First-principles data

r²SCAN+rVV10 shifted to the HSE06 gap gives Cs3KIn2Br6 (C2/m) a photon energy at which the direct absorption coefficient reaches 1 μm⁻¹ of 4.04 eV, a calculated excess of the optical onset over the energy gap of 0.34 eV, a photon energy at which the direct absorption coefficient reaches 10 μm⁻¹ of 4.17 eV, a direct absorption coefficient at 589 nm of 0.00 per μm and an ideal solar conversion efficiency of a 0.5 micron thick PV cell without phonon-assisted absorption of 0.0 %.